formula  method  result
TiSe$_{2}$(0001)/Sb$_{2}$TeSe$_{2}$(0001)  r2SCAN+rVV10  shortest distance across 3.58 Å
I4/mmm In(001) on Fm-3m NaBr(100)  r2SCAN+rVV10  shortest distance across 3.36 Å; interface dipole 0.344 eV
Zr$_{9}$S$_{2}$(101)/CaMg$_{2}$As$_{2}$(0001)  r2SCAN+rVV10  shortest distance across 2.65 Å; interface dipole 1.07 eV
TiAl(101)/SnO$_{2}$(101)  r2SCAN+rVV10  shortest distance across 1.79 Å; interface dipole -0.98 eV